Calculated properties

At the r²SCAN level, ordered AgGaSe0.5S1.5 (C2) (remark: signs depend on the cell's orientation) shows an electro-optical coefficient r32 of -2.83 pm/V, an electro-optical coefficient r43 of -2.59 pm/V, an electro-optical coefficient r12 of 2.38 pm/V, an electro-optical coefficient r52 of -2.04 pm/V, an electro-optical coefficient r61 of 2.04 pm/V and an electro-optical coefficient r41 of -1.98 pm/V.
At the r2SCAN and r2SCAN+rVV10 level, ordered CdTe0.5S0.5 (P-4m2) (remark: signs depend on the cell's orientation) shows an electro-optical coefficient r51 of -3.58 pm/V and an electro-optical coefficient r13 of -3.32 pm/V.
At the r2SCAN and r2SCAN+rVV10 level, delta-ZnCl2 (remark: signs depend on the cell's orientation) shows an electro-optical coefficient r33 of -2.39 pm/V, an electro-optical coefficient r23 of 1.65 pm/V, an electro-optical coefficient r51 of 1.54 pm/V, an electro-optical coefficient r13 of 1.30 pm/V and an electro-optical coefficient r42 of 0.83 pm/V.